First-principles data

According to HSE, ZnCd4S2Te3 (R3m) has a volume of the unit cell (hexagonal axes, 30 atoms) of 897.7 Å³ and a volume per atom of 29.92 Å³.
According to r²SCAN, TiIrPdCu (F-43m) has a volume of the conventional unit cell (Z = 4) of 223.3 Å³.
According to r²SCAN, Cs2Na2BeP2 (R-3m) has a unit cell volume (hexagonal axes) of 689.2 Å³ and a number of formula units Z of 3.
At the GGA-PBE level, Cs5GdS4 (I222) shows a unit cell volume (20 atoms) of 923.6 Å³ and a volume per atom of 46.18 Å³.